Q: What does a learned potential, harmonic, at constant volume, on a structure that the potential relaxed and DFT didn't give for rhombohedral BSF7 (space group R3)?
A: The harmonic heat capacity at 298 K by a learned potential is 153.9 J/(mol K).

Q: What does a learned potential, harmonic, at constant volume, on a structure that the potential relaxed and DFT didn't give for monoclinic RbHS3 (space group P2_1)?
A: The harmonic heat capacity at 298 K by a learned potential is 98.0 J/(mol K).

Task: estimate the PET-MAD, harmonic, at constant volume, on a structure that the potential relaxed and DFT didn't result for monoclinic Al2WAs4 (space group P2_1).
Answer: harmonic heat capacity at 298 K by a learned potential 158.2 J/(mol K)

Task: estimate the a learned potential, harmonic, at constant volume, without any electrons' part, on a structure that the potential relaxed and DFT didn't result for Ga2SnO4 (space group Ama2).
Answer: harmonic heat capacity at 298 K by a learned potential 133.0 J/(mol K)

Task: estimate the PET-MAD, harmonic, at constant volume, on a structure that the potential relaxed and DFT didn't result for orthorhombic W2InN5 (space group Pbam).
Answer: harmonic heat capacity at 298 K by a learned potential 147.2 J/(mol K)

Task: estimate the a learned potential, harmonic, at constant volume, without any electrons' part, on a structure that the potential relaxed and DFT didn't result for monoclinic Al5Ag3S9 (space group P2_1).
Answer: harmonic heat capacity at 298 K by a learned potential 366 J/(mol K)

Task: estimate the PET-MAD, harmonic, at constant volume, on a structure that the potential relaxed and DFT didn't result for trigonal BiAuW5 (space group P3m1).
Answer: harmonic heat capacity at 298 K by a learned potential 168.7 J/(mol K)

Q: What does PET-MAD, harmonic, at constant volume, on a structure that the potential relaxed and DFT didn't give for orthorhombic RuZrP2 (space group Pbcn)?
A: The harmonic heat capacity at 298 K by a learned potential is 88.4 J/(mol K).

Q: What does PET-MAD, harmonic, at constant volume, on a structure that the potential relaxed and DFT didn't give for hexagonal Mo2InN3 (space group P-6m2)?
A: The harmonic heat capacity at 298 K by a learned potential is 113.4 J/(mol K).

Task: estimate the PET-MAD, harmonic, at constant volume, on a structure that the potential relaxed and DFT didn't result for ZrSnSiO6 (space group C2/m).
Answer: harmonic heat capacity at 298 K by a learned potential 155.7 J/(mol K)

Q: What does a learned potential, harmonic, at constant volume, without any electrons' part, on a structure that the potential relaxed and DFT didn't give for tetragonal Pd2BaP4 (space group I4/mmm) (element: Ba)?
A: The harmonic heat capacity at 298 K by a learned potential is 155.4 J/(mol K).

Task: estimate the PET-MAD, harmonic, at constant volume, on a structure that the potential relaxed and DFT didn't result for orthorhombic Zn2AlO6As (space group Aem2).
Answer: harmonic heat capacity at 298 K by a learned potential 182 J/(mol K)

Q: What does a learned potential, harmonic, at constant volume, without any electrons' part, on a structure that the potential relaxed and DFT didn't give for Sr3Ga3TaSi2O14 (space group P321)?
A: The harmonic heat capacity at 298 K by a learned potential is 412 J/(mol K).

Task: estimate the PET-OMat, harmonic, at constant volume, on a structure that the potential relaxed and DFT didn't result for YNiCoO4 (space group P21/m).
Answer: harmonic heat capacity at 298 K by a learned potential 135.8 J/(mol K)

Q: What does a learned potential, harmonic, at constant volume, on a structure that the potential relaxed and DFT didn't give for orthorhombic NbTiB2 (space group Amm2)?
A: The harmonic heat capacity at 298 K by a learned potential is 70.8 J/(mol K).

Q: What does a learned potential, harmonic, at constant volume, without any electrons' part, on a structure that the potential relaxed and DFT didn't give for Zn5SeS4 (space group I-4)?
A: The harmonic heat capacity at 298 K by a learned potential is 226 J/(mol K).